Crystal & Method & Density ρ [g/cc] & E$_{compound}$ − E$_{competing}$ phases [meV/atom] & E$_{coh}$ [eV atom⁻¹] \\
\hline
beta-NaFeO2-type cadmium germanium nitride & DFT (r2SCAN) & 6.74 & -7 & 3.74 \\